Computed values

CoTiW2 (100) surface in Fm-3m; PBEsol; E_vac − EF: 4.3 eV
MgB9N in R-3m, B vacancy, site 18h at 0.11 0.89 0.54; r2SCAN with HSE06 band edges; double acceptor level (−/2−) above Ev: 2.07 eV; double acceptor level (−/2−) below Ec: 0.30 eV
AgBiO2 in P21/m, holes; HSE06 with spin–orbit coupling; thermoelectric power (TEP) at 300 K with doping of 1e+18 per cubic centimetre: 640 μV K⁻¹; thermoelectric power (TEP) at 300 K with doping of 1e+19 per cubic centimetre: 443 μV K⁻¹; thermoelectric power (TEP) at 300 K with doping of 1e+20 per cubic centimetre: 255 μV K⁻¹; thermoelectric power (TEP) at 300 K with doping of 1e+21 per cubic centimetre: 110 μV K⁻¹
amorphous Al35Si25Mg22La18 oxide; r2SCAN (remark: a learned potential made the glass); ΔE_form: -3.158 eV per atom